Calculated properties

Task: estimate the anisotropic Eliashberg theory in r²SCAN result for Ni3PdCd2Ga2 [P4/mmm] (spin-orbit: if heavy).
Answer: Tc (anisotropic Eliashberg, r2SCAN, any SOC correction included) 0.4 K